Simulation summary

compound & space group & method & γ$_{el}$ [mJ/(mol K²)] \\
\hline
Ta3V3SiGe2 & P-62m & PBEsol+DMFT & 49.932 \\